Calculated properties

Crystal  Symmetry  Method  Calculated offset of the lowest direct gap above the band gap from the TASK meta-GGA [eV]
BaGa2B2O7  Cmcm  TASK  0.01
B-Ta2O5  C2/c  TASK  0.19
orthorhombic Ti₃GeO₈  C222, orthorhombic  TASK  0.00
As4S5  P21/m  TASK  0.24
orthorhombic BaZnSiS₄  Ama2, orthorhombic  TASK  0.00